## Li2HPSe4 in P1
PET-OMat-S (machine-learned potential) results
unit cell volume (Z = 1): 179.7 Å³

## Ti2SSeTe2 in P3m1
r²SCAN+D3(BJ) results
unit cell volume: 286.4 Å³
number of formula units Z: 2
volume per atom: 23.87 Å³

## Nb8AsP7 in C2
PBE results
unit cell volume: 517.6 Å³
number of formula units Z: 2

## MgZnO2 in R-3m
r2SCAN results
unit cell volume (hexagonal axes): 114.1 Å³
number of formula units Z: 3

## CoMo in P4/mmm
HSE06 results
unit cell volume (Z = 1): 24.86 Å³

## stannite HgCu2GeS4
r2SCAN results
unit cell volume (16 atoms): 318.3 Å³

## rock-salt tantalum(IV) carbide
r2SCAN results
unit cell volume: 88.88 Å³
number of formula units Z: 4

## MoWP2I2 in P-6m2
rev-vdW-DF2 results
unit cell volume: 121.9 Å³
number of formula units Z: 1

## NiTcTi2 in Fm-3m
r2SCAN results
unit cell volume (16 atoms): 225.3 Å³

## Ti6CSb in R-3
MACE-MPA-0 (machine-learned potential) results
unit cell volume (hexagonal axes): 386.0 Å³
number of formula units Z: 3

## CoPt2Ni4 in P-1
PBEsol results
unit cell volume: 83.49 Å³
number of atoms in the cell: 7

## Ir4Zr3HfAs4 in P-43m
HSE06 results
unit cell volume: 226.3 Å³
number of atoms in the cell: 12

## Pb2SSeTe2 in C2/m
PBE results
unit cell volume: 838.3 Å³
number of atoms in the cell: 24

## Ca5VP4 in P21/m
r2SCAN results
unit cell volume: 479.8 Å³
number of atoms in the cell: 20
volume per atom: 23.99 Å³

## GaAlPdBa in R3m
r2SCAN results
unit cell volume (hexagonal axes, Z = 3): 305.1 Å³
volume per atom: 25.43 Å³

## B2NP in P3m1
r²SCAN+D3(BJ) results
unit cell volume (12 atoms): 132.2 Å³